Computed values

FeCoGaGe [F-43m]
functional: r²SCAN
max. atomic moment: 1.73 Bohr magnetons
μ_0M_s: 0.00 T
absolute spin polarisation at the Fermi level: 0.0 %
FM stabilisation energy against the most favourable competing order: -186 meV per magnetic atom

LaCuAcO4 [I4mm]
functional: r²SCAN+rVV10
max. atomic moment: 0.50 Bohr magnetons
μ_0M_s: 0.00 T
FM stabilisation energy against the most favourable competing order: -96 meV per magnetic atom

Ba7Mg26P7 [P4/mmm]
functional: GGA-PBEsol
max. atomic moment: 0.23 Bohr magnetons
μ_0M_s: 0.00 T
absolute spin polarisation at the Fermi level: 5 %

LaLuSb [I4/mmm]
functional: r²SCAN
max. atomic moment: 0.29 Bohr magnetons
μ_0M_s: 0.00 T
absolute spin polarisation at the Fermi level: 0.0 %
FM stabilisation energy against the most favourable competing order: -7 meV per magnetic atom

Cr6Ni16Si7 [Fm-3m]
functional: r²SCAN
max. atomic moment: 3.31 Bohr magnetons
μ_0M_s: 0.29 T
absolute spin polarisation at the Fermi level: 14 %
FM stabilisation energy against the most favourable competing order: -212 meV per magnetic atom

CaFe2HgAs2 [P4mm]
functional: r²SCAN
max. atomic moment: 2.83 Bohr magnetons
μ_0M_s: 0.00 T
absolute spin polarisation at the Fermi level: 0.0 %
FM stabilisation energy against the most favourable competing order: -104 meV per magnetic atom

Mn2Ta2O9 [C2/m]
functional: r²SCAN+U
remark: the magnetic order is undecided
max. atomic moment: 2.59 Bohr magnetons
μ_0M_s: 0.50 T
FM stabilisation energy against the most favourable competing order: 0.0 meV per magnetic atom

BaCrHO2 [Ama2]
functional: r²SCAN
max. atomic moment: 2.15 Bohr magnetons
μ_0M_s: 0.00 T
FM stabilisation energy against the most favourable competing order: -118.3 meV per magnetic atom

PaTiSe4 [P2/m]
functional: r²SCAN+rVV10
max. atomic moment: 0.66 Bohr magnetons
μ_0M_s: 0.07 T
FM stabilisation energy against the most favourable competing order: 3 meV per magnetic atom

Ag2RuSbO6 [R-3]
functional: r²SCAN
max. atomic moment: 1.35 Bohr magnetons
μ_0M_s: 0.00 T
FM stabilisation energy against the most favourable competing order: -143 meV per magnetic atom

AgPdCrF6 [P2/m]
functional: r²SCAN+U
max. atomic moment: 2.42 Bohr magnetons
μ_0M_s: 0.00 T
FM stabilisation energy against the most favourable competing order: -85 meV per magnetic atom

Fe4Co2SiP [P-4m2]
functional: r²SCAN+rVV10
max. atomic moment: 2.85 Bohr magnetons
μ_0M_s: 1.51 T
absolute spin polarisation at the Fermi level: 87 %
FM stabilisation energy against the most favourable competing order: 197 meV per magnetic atom

Ca2MnAlO5 [Ima2]
functional: r²SCAN
max. atomic moment: 3.28 Bohr magnetons
μ_0M_s: 0.43 T
absolute spin polarisation at the Fermi level: 100 %
FM stabilisation energy against the most favourable competing order: 2 meV per magnetic atom

PbCuF4 [C2/c]
functional: r²SCAN+rVV10
max. atomic moment: 0.76 Bohr magnetons
μ_0M_s: 0.00 T
FM stabilisation energy against the most favourable competing order: -2 meV per magnetic atom

Na2V2OS2 [I4/mmm]
functional: r²SCAN+rVV10
max. atomic moment: 1.92 Bohr magnetons
μ_0M_s: 0.00 T
FM stabilisation energy against the most favourable competing order: -390 meV per magnetic atom

Ca2CrRuO6 [P2_1/m]
functional: r²SCAN+U
max. atomic moment: 2.25 Bohr magnetons
μ_0M_s: 0.00 T
FM stabilisation energy against the most favourable competing order: -135 meV per magnetic atom

HfFe4Si2 [Pnnm]
functional: r²SCAN
max. atomic moment: 2.34 Bohr magnetons
μ_0M_s: 0.00 T
absolute spin polarisation at the Fermi level: 0.0 %
FM stabilisation energy against the most favourable competing order: -2 meV per magnetic atom

Mn3Ti3O8 [C2/m]
functional: r²SCAN+U
remark: the magnetic order is undecided
max. atomic moment: 4.19 Bohr magnetons
μ_0M_s: 0.21 T
FM stabilisation energy against the most favourable competing order: -33 meV per magnetic atom

Fe2BeGa [I4/mmm]
functional: r²SCAN
max. atomic moment: 2.65 Bohr magnetons
μ_0M_s: 0.00 T
absolute spin polarisation at the Fermi level: 0.0 %
FM stabilisation energy against the most favourable competing order: -48 meV per magnetic atom

Gd2MgGe2H [P4/mbm]
functional: r²SCAN
max. atomic moment: 7.07 Bohr magnetons
μ_0M_s: 0.00 T
absolute spin polarisation at the Fermi level: 0.0 %
FM stabilisation energy against the most favourable competing order: -35.1 meV per magnetic atom

Li6GdAg3 [C2/m]
functional: r²SCAN
max. atomic moment: 7.24 Bohr magnetons
μ_0M_s: 0.00 T
absolute spin polarisation at the Fermi level: 0.0 %
FM stabilisation energy against the most favourable competing order: -12 meV per magnetic atom

MnF3 [Cmmm]
functional: r²SCAN+U
max. atomic moment: 3.46 Bohr magnetons
μ_0M_s: 0.77 T
absolute spin polarisation at the Fermi level: 100 %
FM stabilisation energy against the most favourable competing order: 20 meV per magnetic atom
experimental value: MnF3 (monoclinic, C2/c): ordered moment = 4 μB (for Mn, neutron diffraction)

MnHfO3 [Pnma]
functional: r²SCAN
max. atomic moment: 4.11 Bohr magnetons
μ_0M_s: 0.00 T
FM stabilisation energy against the most favourable competing order: -25 meV per magnetic atom

GdMg5Pt2 [Immm]
functional: r²SCAN
max. atomic moment: 7.11 Bohr magnetons
μ_0M_s: 0.00 T
absolute spin polarisation at the Fermi level: 0.0 %
FM stabilisation energy against the most favourable competing order: -9 meV per magnetic atom

CsCrF3 [P3_121]
functional: r²SCAN+U
max. atomic moment: 3.09 Bohr magnetons
μ_0M_s: 0.56 T

KVCl3 [P6_3/mmc]
functional: PBE+U
max. atomic moment: 2.45 Bohr magnetons
μ_0M_s: 0.00 T
FM stabilisation energy against the most favourable competing order: -91 meV per magnetic atom

YbCrTeO6 [P-31c]
functional: r²SCAN+U
max. atomic moment: 2.38 Bohr magnetons
μ_0M_s: 0.00 T

Mn2NiPtSb2 [R3m]
functional: r²SCAN
max. atomic moment: 3.99 Bohr magnetons
μ_0M_s: 0.86 T
absolute spin polarisation at the Fermi level: 44 %
FM stabilisation energy against the most favourable competing order: 131 meV per magnetic atom

Li5Ni2CrO4F4 [C2/m]
functional: r²SCAN+U
max. atomic moment: 2.49 Bohr magnetons
μ_0M_s: 0.00 T
FM stabilisation energy against the most favourable competing order: -4 meV per magnetic atom

LaFeH3 [Pm-3m]
functional: r²SCAN
max. atomic moment: 1.82 Bohr magnetons
μ_0M_s: 0.00 T
absolute spin polarisation at the Fermi level: 0.0 %
FM stabilisation energy against the most favourable competing order: -60.5 meV per magnetic atom

Sc2MnH6 [Fm-3m]
functional: r²SCAN
max. atomic moment: 0.24 Bohr magnetons
μ_0M_s: 0.11 T
absolute spin polarisation at the Fermi level: 59 %
FM stabilisation energy against the most favourable competing order: 25.1 meV per magnetic atom

GdAuAl3 [I4mm]
functional: r²SCAN
max. atomic moment: 7.13 Bohr magnetons
μ_0M_s: 0.00 T
absolute spin polarisation at the Fermi level: 0.0 %
FM stabilisation energy against the most favourable competing order: -6 meV per magnetic atom